DFT results

r2SCAN predicts that BaZnPb (P63/mmc) has a K0 of 34 GPa.
r2SCAN gives Co1 Ga3 Tm1 (Pnma) a K0 of 101 GPa.